First-principles data

Task: estimate the r2SCAN meta-GGA result for Mo4AlPt3 [Amm2].
Answer: unit-cell volume (Z = 2) 242.5 Å³

Task: estimate the r2SCAN meta-GGA result for rock-salt InP [Fm-3m].
Answer: unit-cell volume (Z = 4) 166.1 Å³